Simulation summary

Crystal  Symmetry  Theory  Result
CeCu₂NpO₂S₂  P4mm, #99  r2SCAN meta-GGA  in-plane (ab) electron effective mass 0.81 m_0
BaF₁₂Sb₂  P1̄, #2  r2SCAN+rVV10  electron effective mass along a direction 34° from the reciprocal axis c* 0.78 m_0; electron effective mass along a direction 34° from [100] 0.81 m_0; electron m* at 45° relative to the c axis 0.84 m_0
U2TaS6  P21/c  r2SCAN meta-GGA  electron effective mass along [010] 1.8 m_0; electron m* at 5° relative to the c axis 6.1 m_0; electron eff. mass (5° off the (100) normal) 15 m_0
BeS₅Sr₂Zr  Cmc2₁, #36  r2SCAN meta-GGA  electron effective mass along a 0.26 m_0; electron effective mass along the c axis 1.1 m_0; electron effective mass along [010] 4.3 m_0